{"compound": "Tl₃Pb₂CeTe₆", "space_group": "C2/m, monoclinic", "method": "r2SCAN+rVV10", "E_above_hull [meV/atom]": 57, "cohesive energy Ec [eV per atom]": 3.35, "density of states at the Fermi energy [per eV per atom]": 0.61, "Sommerfeld constant without mass enhancement [mJ/(mol K²)]": 17.4, "theoretical density [g/cm^3]": 7.72, "spin-orbit-corrected formation energy per atom [eV per atom]": -0.575}
{"compound": "La₂CrAl₃", "space_group": "R3̄m, rhombohedral", "method": "r2SCAN meta-GGA", "E_above_hull [meV/atom]": 29, "cohesive energy Ec [eV per atom]": 4.08, "density of states at the Fermi energy [per eV per atom]": 0.50, "Sommerfeld constant without mass enhancement [mJ/(mol K²)]": 7.14, "theoretical density [g/cm^3]": 5.05}
{"compound": "Na₂InPaTe₄", "space_group": "P2/m, monoclinic", "method": "r2SCAN+rVV10", "E_above_hull [meV/atom]": 64, "cohesive energy Ec [eV per atom]": 3.64, "density of states at the Fermi energy [per eV per atom]": 0.36, "Sommerfeld constant without mass enhancement [mJ/(mol K²)]": 6.80, "theoretical density [g/cm^3]": 5.93, "spin-orbit-corrected formation energy per atom [eV per atom]": -0.919}
{"compound": "La₂YbNiPt₂Pb₃", "space_group": "Amm2, orthorhombic", "method": "r2SCAN meta-GGA", "E_above_hull [meV/atom]": 4, "cohesive energy Ec [eV per atom]": 4.65, "density of states at the Fermi energy [per eV per atom]": 0.78, "Sommerfeld constant without mass enhancement [mJ/(mol K²)]": 16.56, "theoretical density [g/cm^3]": 11.89, "spin-orbit-corrected formation energy per atom [eV per atom]": -0.819}